Ac3Rh2 [No. 167] by r²SCAN -> unit cell volume (hexagonal axes) 988.8 Å³, number of formula units Z 6
Ti3Se4Te2 [No. 164] by PBE+D3(BJ) -> unit cell volume (Z = 1) 197.7 Å³